monoclinic IrCoTa [#12]
functional: r2SCAN
energy above the ground-state hull: 0.0 meV atom⁻¹
cohesive energy (E<sub>coh</sub>): 7.05 eV per atom
density of states at the Fermi level: 0.45 per eV per atom
Sommerfeld constant without mass enhancement: 3.21 mJ/(mol K²)
crystal density: 16.39 g/cm^3
DFT+SOC formation energy: -0.459 eV per atom

rhombohedral CrSb<sub>3</sub>S<sub>8</sub> [#166]
functional: r²SCAN+rVV10
energy above the ground-state hull: 46 meV atom⁻¹
cohesive energy (E<sub>coh</sub>): 3.45 eV per atom
density of states at the Fermi level: 0.25 per eV per atom
Sommerfeld constant without mass enhancement: 7.1 mJ/(mol K²)
crystal density: 4.20 g/cm^3
DFT+SOC formation energy: -0.376 eV per atom

rhombohedral ScMn<sub>3</sub>Ba<sub>4</sub>O<sub>12</sub> [#166]
functional: r²SCAN+U
energy above the ground-state hull: 0.0 meV atom⁻¹
density of states at the Fermi level: 0.45 per eV per atom
Sommerfeld constant without mass enhancement: 21.4 mJ/(mol K²)
crystal density: 5.94 g/cm^3

Hf2MnGa2 [C2/m]
functional: r2SCAN
energy above the ground-state hull: 26 meV atom⁻¹
cohesive energy (E<sub>coh</sub>): 4.79 eV per atom
density of states at the Fermi level: 0.57 per eV per atom
Sommerfeld constant without mass enhancement: 6.75 mJ/(mol K²)
crystal density: 10.39 g/cm^3
DFT+SOC formation energy: -0.460 eV per atom

rhombohedral Zr<sub>2</sub>GeAs [#166]
functional: r2SCAN
energy above the ground-state hull: 22 meV atom⁻¹
cohesive energy (E<sub>coh</sub>): 5.61 eV per atom
density of states at the Fermi level: 0.42 per eV per atom
Sommerfeld constant without mass enhancement: 4.00 mJ/(mol K²)
crystal density: 6.71 g/cm^3

Zr2FeZn3 [R-3m]
functional: r2SCAN
energy above the ground-state hull: 73 meV atom⁻¹
cohesive energy (E<sub>coh</sub>): 3.67 eV per atom
density of states at the Fermi level: 0.68 per eV per atom
Sommerfeld constant without mass enhancement: 9.60 mJ/(mol K²)
crystal density: 7.38 g/cm^3

tetragonal Rh<sub>12</sub>FeMn<sub>3</sub> [#123]
functional: r2SCAN
energy above the ground-state hull: 18 meV atom⁻¹
cohesive energy (E<sub>coh</sub>): 5.17 eV per atom
density of states at the Fermi level: 0.95 per eV per atom
Sommerfeld constant without mass enhancement: 35.8 mJ/(mol K²)
crystal density: 11.06 g/cm^3

Ag3Zn3In [P63/m]
functional: r2SCAN
energy above the ground-state hull: 35 meV atom⁻¹
cohesive energy (E<sub>coh</sub>): 2.22 eV per atom
density of states at the Fermi level: 0.24 per eV per atom
Sommerfeld constant without mass enhancement: 4.06 mJ/(mol K²)
crystal density: 9.06 g/cm^3

BaPt2SbAs [P21/m]
functional: r2SCAN
energy above the ground-state hull: 0.0 meV atom⁻¹
cohesive energy (E<sub>coh</sub>): 4.67 eV per atom
density of states at the Fermi level: 0.49 per eV per atom
Sommerfeld constant without mass enhancement: 5.75 mJ/(mol K²)
crystal density: 10.57 g/cm^3
DFT+SOC formation energy: -0.881 eV per atom

cubic AlRhLa<sub>4</sub> [#216]
functional: r2SCAN
energy above the ground-state hull: 7 meV atom⁻¹
cohesive energy (E<sub>coh</sub>): 4.60 eV per atom
density of states at the Fermi level: 0.93 per eV per atom
Sommerfeld constant without mass enhancement: 13.14 mJ/(mol K²)
crystal density: 6.47 g/cm^3

monoclinic UNi<sub>2</sub>Tl<sub>2</sub>S<sub>4</sub> [#12]
functional: r2SCAN
energy above the ground-state hull: 29 meV atom⁻¹
cohesive energy (E<sub>coh</sub>): 4.31 eV per atom
density of states at the Fermi level: 0.45 per eV per atom
Sommerfeld constant without mass enhancement: 9.54 mJ/(mol K²)
crystal density: 7.45 g/cm^3
DFT+SOC formation energy: -0.864 eV per atom

CaCu4Ge2 [R-3m]
functional: r2SCAN
energy above the ground-state hull: 52 meV atom⁻¹
cohesive energy (E<sub>coh</sub>): 3.87 eV per atom
density of states at the Fermi level: 0.27 per eV per atom
Sommerfeld constant without mass enhancement: 4.48 mJ/(mol K²)
crystal density: 6.52 g/cm^3

Nb9Te2S3 [P21/m]
functional: r2SCAN
energy above the ground-state hull: 2 meV atom⁻¹
cohesive energy (E<sub>coh</sub>): 5.76 eV per atom
density of states at the Fermi level: 0.49 per eV per atom
Sommerfeld constant without mass enhancement: 16.0 mJ/(mol K²)
crystal density: 7.33 g/cm^3
DFT+SOC formation energy: -0.662 eV per atom

tetragonal Ni<sub>4</sub>Co<sub>3</sub>V [#139]
functional: r2SCAN
energy above the ground-state hull: 61 meV atom⁻¹
cohesive energy (E<sub>coh</sub>): 4.74 eV per atom
density of states at the Fermi level: 0.69 per eV per atom
Sommerfeld constant without mass enhancement: 13.12 mJ/(mol K²)
crystal density: 8.85 g/cm^3

monoclinic Y<sub>6</sub>SiS<sub>5</sub> [#12]
functional: r2SCAN
energy above the ground-state hull: 0.0 meV atom⁻¹
cohesive energy (E<sub>coh</sub>): 5.77 eV per atom
density of states at the Fermi level: 0.35 per eV per atom
Sommerfeld constant without mass enhancement: 9.8 mJ/(mol K²)
crystal density: 4.57 g/cm^3

tetragonal ordered LaMg<sub>0.8</sub>Zn<sub>0.2</sub> [#123]
functional: r2SCAN
energy above the ground-state hull: 2 meV atom⁻¹
cohesive energy (E<sub>coh</sub>): 2.96 eV per atom
density of states at the Fermi level: 0.87 per eV per atom
Sommerfeld constant without mass enhancement: 4.08 mJ/(mol K²)
crystal density: 4.67 g/cm^3

K2Cu2Te5 [Cmcm]
functional: r²SCAN+rVV10
energy above the ground-state hull: 7 meV atom⁻¹
cohesive energy (E<sub>coh</sub>): 3.02 eV per atom
density of states at the Fermi level: 0.07 per eV per atom
Sommerfeld constant without mass enhancement: 1.53 mJ/(mol K²)
crystal density: 5.37 g/cm^3
DFT+SOC formation energy: -0.503 eV per atom

orthorhombic Mo<sub>14</sub>VTi [#65]
functional: r2SCAN
energy above the ground-state hull: 11 meV atom⁻¹
cohesive energy (E<sub>coh</sub>): 5.58 eV per atom
density of states at the Fermi level: 0.51 per eV per atom
Sommerfeld constant without mass enhancement: 19.2 mJ/(mol K²)
crystal density: 9.67 g/cm^3

tetragonal Ti<sub>2</sub>Sc<sub>2</sub>Ge<sub>2</sub>N [#139]
functional: r2SCAN
energy above the ground-state hull: 30 meV atom⁻¹
cohesive energy (E<sub>coh</sub>): 5.46 eV per atom
density of states at the Fermi level: 0.74 per eV per atom
Sommerfeld constant without mass enhancement: 12.25 mJ/(mol K²)
crystal density: 4.98 g/cm^3

monoclinic ZrU<sub>3</sub>C<sub>4</sub> [#13]
functional: r2SCAN
energy above the ground-state hull: 24 meV atom⁻¹
cohesive energy (E<sub>coh</sub>): 6.99 eV per atom
density of states at the Fermi level: 0.70 per eV per atom
Sommerfeld constant without mass enhancement: 13.20 mJ/(mol K²)
crystal density: 11.85 g/cm^3
DFT+SOC formation energy: -0.496 eV per atom

tetragonal Al<sub>2</sub>CuIr<sub>2</sub>CoTi<sub>2</sub> [#115]
functional: r2SCAN
energy above the ground-state hull: 4 meV atom⁻¹
cohesive energy (E<sub>coh</sub>): 5.74 eV per atom
density of states at the Fermi level: 0.55 per eV per atom
Sommerfeld constant without mass enhancement: 10.40 mJ/(mol K²)
crystal density: 9.95 g/cm^3
DFT+SOC formation energy: -0.804 eV per atom

Ti2Ta3Si4 [P21/c]
functional: r2SCAN
energy above the ground-state hull: 23 meV atom⁻¹
cohesive energy (E<sub>coh</sub>): 6.46 eV per atom
density of states at the Fermi level: 0.36 per eV per atom
Sommerfeld constant without mass enhancement: 7.56 mJ/(mol K²)
crystal density: 8.89 g/cm^3
DFT+SOC formation energy: -0.694 eV per atom

orthorhombic In<sub>8</sub>Sr<sub>3</sub> [#71]
functional: r2SCAN
energy above the ground-state hull: 36 meV atom⁻¹
cohesive energy (E<sub>coh</sub>): 2.72 eV per atom
density of states at the Fermi level: 0.37 per eV per atom
Sommerfeld constant without mass enhancement: 9.6 mJ/(mol K²)
crystal density: 5.80 g/cm^3

rhombohedral BiMg<sub>2</sub>S [#166]
functional: r2SCAN
energy above the ground-state hull: 108 meV atom⁻¹
cohesive energy (E<sub>coh</sub>): 3.03 eV per atom
density of states at the Fermi level: 0.22 per eV per atom
Sommerfeld constant without mass enhancement: 2.04 mJ/(mol K²)
crystal density: 5.42 g/cm^3
DFT+SOC formation energy: -0.856 eV per atom